compound  space group  case  method  remark  result  experiment
monoclinic Co2(TeO3)Cl2  P2_1/m  -  r²SCAN+U+rVV10  -  magnetic moment 0.00 μB per atom  -
K2CeAlSi4O12  C2/c  -  r²SCAN+U  -  electrons per atom (filled shells, Al 3p) 0.7; band centre from the valence band top (filled shells, Al 3p) -6.85 eV; electrons per atom (filled shells, Si 3p) 0.9; band centre from the valence band top (filled shells, Si 3p) -7.33 eV; electrons per atom (filled shells, O 2p) 5.1; band centre from the valence band top (filled shells, O 2p) -5.56 eV  -
glassy Fe78Co12Zr10 (at.%)  -  -  r²SCAN  a learned potential made the glass; some cells are partly ordered  harmonic heat capacity (500 K) 0.406 J/(g K); harmonic heat capacity (600 K) 0.409 J/(g K)  -
La2Zn7Ge  P-4m2  -  r²SCAN  -  states at the Fermi level 0.41 per eV per atom  -
Tutton salt K2Zn(SeO4)2·6H2O  -  -  r²SCAN shifted to the HSE06 gap  -  refractive index at 589 nm (perpendicular to the bc plane) 1.55; refractive index at 589 nm (along b) 1.56; refractive index at 589 nm (along c) 1.56  -
trigonal CdZn4Te5  P3m1  -  r²SCAN and r²SCAN+rVV10  -  electronic permittivity 7.62; ionic permittivity 2.49; refractive index 2.76; birefringence 0.043; reflectance below the gap 0.219; electronic polarisability 48.2 Å³ per formula unit  -
GaAl2P3  Cc  interstitial P  r²SCAN with HSE06 band edges  -  unpaired electrons (charge +1) 0.00; unpaired electrons (charge 0) 1; unpaired electrons (charge -1) 0.00  -
post-perovskite Fe2O3  Cmcm  wavelength: 193  HSE06 with independent particles  -  absorption coefficient at 193 nm on HSE06's bands 98.38 per μm; electronic permittivity by independent particles on HSE06's bands 5.88  Fe2O3 (α, R-3c): electronic permittivity = 6.7 (along c, 298 K, infrared-active phonon modes)
rhombohedral CrMoO3  R-3  -  r²SCAN  -  Neel temperature 819 K; mean field temperature 1760 K; Curie Weiss temperature -802 K; magnon bandwidth 447 meV  -
Ti2Nb3Pd  P-1  -  r²SCAN  -  formation energy -0.13 eV per atom  -
tetragonal Ti3Co2Ag  P4/mmm  -  r²SCAN  -  nearest neighbours (Ti–Co) 2.55 Å; nearest neighbours (Ti–Ag) 2.92 Å  -
hexagonal Mo2CSi  P6_3/mmc  -  revTPSS  -  density of states within about 0.2 eV of the Fermi level 0.597 states/eV per atom  -
orthorhombic Cd3Hg2S2Te3  Imm2  -  r²SCAN  doubtful: the gap is so narrow that the bands may be inverted  electron effective mass 0.05 electron masses  -
tetragonal Pd9Bi2Sb  P4/mmm  -  r²SCAN  -  bulk modulus 144 GPa  -
triclinic Cr2Ti3V(PO4)6  P1  -  r²SCAN+U  -  field gradient Vzz (V) -6.29 ×10²¹ V/m²; field gradient's asymmetry (V) 0.99; quadrupole coupling size (V) 7.91 MHz; highest NQR line (V) 1.52 MHz  -
(110)-oriented cubic MgHfIr2 surface  Fm-3m  film thickness 6.7 Å  GGA-PBEsol  -  work function 4.49 eV  -
monoclinic La3IrNSe  P2_1/m  -  r²SCAN+rVV10  -  states at the Fermi level per eV per atom of its element (La 5d) 0.59; states at the Fermi level per eV per atom of its element (La 4f) 0.041; states at the Fermi level per eV per atom of its element (Ir 5d) 0.10; states at the Fermi level per eV per atom of its element (N 2p) 0.090; states at the Fermi level per eV per atom of its element (Se 4p) 0.092  -
CsAgCeBr6  P-31c  -  r²SCAN+rVV10  -  calculated least direct gap 0.73 eV  -
orthorhombic PbSbO2Cl  Cmcm  -  r²SCAN  -  electrons per atom (filled shells, Pb 6s) 1.9; band centre from the valence band top (filled shells, Pb 6s) -6.05 eV; electrons per atom (filled shells, Pb 6p) 1.0; band centre from the valence band top (filled shells, Pb 6p) -3.45 eV; electrons per atom (filled shells, Sb 5s) 1.5; band centre from the valence band top (filled shells, Sb 5s) -6.50 eV  -
cubic TiRhAs  F-43m  under uniaxial strain of -1% in the [111] direction  HSE  -  lattice constant a 5.816 Å; density 7.622 g/cm³; mean distance to the nearest neighbour 2.505 Å; shortest distance from Ti to its first shell of neighbours 2.502 Å; longest distance from Ti to its first shell of neighbours 2.524 Å; mean transverse strain 0.301 %  -
monoclinic Y4HgMo3O16  P2/c  -  r²SCAN  -  formation energy -2.79 eV per atom  -
hexagonal Ba3SrRe2O9  P6_3/m  -  r²SCAN  -  volume 15.5 Å³ per atom  -
monoclinic HfS3  P2_1/m  P_{S}, at (0.03, 0.25, 0.83), Wyckoff 2e, for the growth condition that minimizes the defect's E_f  r²SCAN+rVV10 with HSE06 band edges  -  formation energy with Fermi level in mid gap 2.10 eV  -
orthorhombic CoTeI  Pmmn  under uniaxial strain of +0.8% in the [100] direction  r²SCAN+rVV10  -  volume 26.3 Å³ per atom  -
chalcopyrite AgGaSe2  -  -  rev-vdW-DF2  -  lattice constant a 6.003 Å; lattice constant c 11.179 Å  a = 5.98, c = 10.88 Å (chalcopyrite, 298 K)
monoclinic PbCdOCl2  P2_1/c  -  r²SCAN  -  field gradient Vzz (Pb) 45.3 ×10²¹ V/m²; field gradient's asymmetry (Pb) 0.99; field gradient Vzz (Cd) 8.25 ×10²¹ V/m²; field gradient's asymmetry (Cd) 0.58; field gradient Vzz (O) 1.00 ×10²¹ V/m²; field gradient's asymmetry (O) 0.59  -
(0001)-oriented rhombohedral ZrS2 surface  R-3m  terminated by S over Zr, S and S  r²SCAN+rVV10  -  outer atoms move out from slab middle (S) 0.00 Å  -
hexagonal NbAuAl  P-6m2  -  r²SCAN  -  quadrupole coupling size (Al) 7.58 MHz; highest NQR line (Al) 2.27 MHz  -
orthorhombic CaCuO2  Cmmm  300 K  r²SCAN  -  cubic forces at classical thermal displacements percent of harmonic 18; four phonon percent of heat carrying phonons scattering 11; tunnelling percent of conductivity 9  -
monoclinic Hf2NiP  P2_1/m  -  r²SCAN  -  shear modulus 104 GPa; Young's modulus 260 GPa; Poisson ratio 0.25; density 11.5 g/cm³; hydrostatic bulk modulus 176 GPa; universal anisotropy index 0.20  -
rhombohedral MgHgZn2S4  R3m  -  HSE  -  lowest optical phonon at the zone centre (negative if imaginary) 34.31 cm⁻¹  -
Ga2AlAsSe3  Cm  -  r²SCAN+rVV10  -  nearest neighbours (Al–Se) 2.31 Å; nearest neighbours (Ga–Se) 2.34 Å; nearest neighbours (Ga–As) 2.43 Å  -